Simulation summary

We ran r2SCAN meta-GGA on tetragonal Sc<sub>4</sub>Rh<sub>3</sub>Al<sub>16</sub> intermetallic [P4/mmm, no. 123] and found that its cell volume (Z = 1) is 391.7 Å³ and its volume per atom is 17.03 Å³.